DFT results

Task: estimate the r²SCAN+rVV10 result for BaZrAs in P4/nmm.
Answer: minimum zirconium–arsenic bond distance d_min 2.82 Å and minimum barium–arsenic bond distance d_min 3.35 Å

Q: What does r2SCAN meta-GGA give for LiTlS2 in Pna21?
A: The minimum lithium–sulfur bond distance d_min is 2.44 Å and the minimum thallium–sulfur bond distance d_min is 2.54 Å.